DFT results

* alpha-HgI$_2$ (P4$_2$/nmc, No. 137): r²SCAN+rVV10 cell volume V (Z = 2) 241.4 Å³, volume per atom 40.23 Å³
* MnNi$_2$Pt$_8$ (C2/m, No. 12): DFT (r2SCAN) cell volume V 318.8 Å³, number of atoms in the cell 22, volume per atom 14.49 Å³
* Ba$_6$In$_4$O$_{15}$Y$_2$ (P2/c, No. 13): DFT (r2SCAN) cell volume V 939.1 Å³, number of formula units Z 2
* Ba3ZnO (Pm-3m): hybrid DFT (HSE06) cell volume V (5 atoms) 165.0 Å³, volume per atom 33.01 Å³
* Cr$_2$MnO$_6$Sn (R3, No. 146): DFT (PBEsol) cell volume V (hexagonal axes) 314.4 Å³, number of formula units Z 3
* Y2ZnAl3 (P63/mmc): DFT (PBEsol) cell volume V 233.2 Å³, number of atoms in the cell 12
* As$_2$Rh$_2$SeTe (P2$_1$, No. 4): BEEF-vdW cell volume V 235.2 Å³, number of formula units Z 2
* Hf$_2$Li (I4/mmm, No. 139): MACE-MPA-0 (machine-learned potential) (remark: doubtful: it relaxed to a cell whose proportions differ from the given one's by over 8%) cell volume V 131.6 Å³, number of atoms in the cell 6